revTPSS run on orthorhombic AgIO3 (No. 29) (remark: it relaxed far from the starting structure) finished: unit cell volume (40 atoms) = 626.4 Å³
r2SCAN run on tetragonal ordered NaMgAs0.5Sb0.5 (No. 99) finished: unit cell volume (6 atoms) = 150.5 Å³
r2SCAN run on cubic Mo6CuAg (No. 200) finished: unit cell volume = 121.8 Å³, number of formula units Z = 1
MACE-MPA-0 (machine-learned potential) run on tetragonal WMoGe2Si2 (No. 123) finished: unit cell volume = 87.22 Å³, number of formula units Z = 1, volume per atom = 14.54 Å³
PET-MAD-S 1.6 (machine-learned potential) run on rhombohedral BaHfPt2Bi2 (No. 160) finished: unit cell volume (hexagonal axes) = 500.0 Å³, number of formula units Z = 3
r²SCAN+rVV10 run on orthorhombic SnO (No. 31) finished: unit cell volume = 75.55 Å³, number of atoms in the cell = 4
PBE+D3(BJ) run on monoclinic W4S7Se (No. 6) finished: unit cell volume = 212.5 Å³, number of formula units Z = 1
r²SCAN+rVV10 run on 2H-TaTe2 finished: unit cell volume (Z = 2) = 162.6 Å³
r2SCAN run on hexagonal VSn (No. 191) finished: unit cell volume (Z = 3) = 118.3 Å³
r²SCAN+rVV10 run on triclinic C13H13N4O7P (No. 2) finished: unit cell volume (Z = 2) = 728.1 Å³
r2SCAN run on tetragonal Ti4VPd3 (No. 123) finished: unit cell volume = 122.7 Å³, number of formula units Z = 1
r²SCAN+U run on triclinic CuWO4 (P-1) finished: unit cell volume = 133.7 Å³, number of formula units Z = 2
HSE06 run on triclinic TiZn2Al5 (No. 2) finished: unit cell volume (8 atoms) = 129.0 Å³
r²SCAN+D4 run on trigonal Li3Ag15SbBr17 (No. 157) finished: unit cell volume = 1010 Å³, number of atoms in the cell = 36
r2SCAN run on orthorhombic TlAlTiO4 (No. 44) finished: unit cell volume (Z = 4) = 476.6 Å³
rVV10 run on triclinic Ga2Si4O11 (No. 2) finished: unit cell volume = 235.5 Å³, number of formula units Z = 1
PBE run on rhombohedral NaInSe2 (No. 166) finished: unit cell volume (hexagonal axes) = 299.0 Å³, number of formula units Z = 3
r2SCAN run on monoclinic ordered Ga0.25Al0.75N (No. 9) finished: unit cell volume (32 atoms) = 341.0 Å³, volume per atom = 10.66 Å³
PBEsol run on Cd2V2O7 (C2/m) finished: unit cell volume = 309.0 Å³, number of atoms in the cell = 22
PBEsol run on Sn3Si3CGe5 (P3m1) finished: unit cell volume = 271.3 Å³, number of formula units Z = 1
PBE run on L12 Ni3Ge (Pm-3m) finished: unit cell volume (4 atoms) = 45.75 Å³
r2SCAN run on orthorhombic Rh3Ta4O12 (No. 71) finished: unit cell volume = 441.6 Å³, number of formula units Z = 2
r2SCAN run on hexagonal EuNb3S6 (No. 182) finished: unit cell volume (Z = 2) = 430.0 Å³, volume per atom = 21.50 Å³
PET-OMAD-S (machine-learned potential) run on ZrRu2Ge (Fm-3m) finished: unit cell volume (Z = 4) = 239.4 Å³